With HSE06 hybrid DFT, we obtain for Al vacancy in GaAlP2 [R3m] a trap level Et − Ev (+/3+) of 0.69 eV, a trap depth Ec − Et (+/3+) of 1.57 eV, a trap level Et − Ev (3-/2-) of 1.50 eV and a trap depth Ec − Et (3-/2-) of 0.76 eV.